DFT results

Compound & Symmetry & Case & Method & Remark & Isotropically averaged lattice contribution to the thermal conductivity at 300 K (DFT+U, r2SCAN functional) [W m-1 K-1] & κ$_{lat}$ along the lowest-conductivity axis (T = 300 K, BTE, r²SCAN+U) [W m-1 K-1] & κ$_{L}$,max/κ$_{L}$,min at 300 K from the r²SCAN+U phonon BTE \\
\hline
Mg$_{3}$O$_{4}$V & I4/mmm, no. 139 & temperature: 300 & Boltzmann equation in r2SCAN+U & without scattering by spins & 40.3 & 37.69 & 1.11 \\